Crystal & Symmetry & Theory & Resistivity times mean free path along worst axis [×10⁻¹⁶ Ω m²] \\
\hline
CuAu$_{14}$Al intermetallic & Amm2, #38 & r2SCAN & 12.3 \\
Zr4NiPd & Cmmm & r2SCAN & 13.3 \\